Computed values

SrY2Se3 (space group P-3m1) by r²SCAN -> bulk modulus K 67 GPa
TaMo₃Pt₂Co₂ (space group Fmm2) by PET-OMat-S (machine-learned potential) -> bulk modulus K 233 GPa
Ti6C2O2N (space group C2/m) by r²SCAN -> bulk modulus K 218 GPa
Ag₂ZnSiS₄ (space group Pc) by r²SCAN+rVV10 -> bulk modulus K 71 GPa